DFT results

We ran r²SCAN on tetragonal potassium tetrabromoaluminate in I4_1/a and found that its electronic permittivity is 2.79.
When rhombohedral Pb2SrNa2Te4 in R-3m is calculated with r²SCAN, the electronic permittivity is 8.20, the lowest optical vibration at Γ is 27 cm⁻¹, the highest vibration at Γ, with the longitudinal shift is 183 cm⁻¹ and the mean frequency of the polar vibrations is 47 cm⁻¹.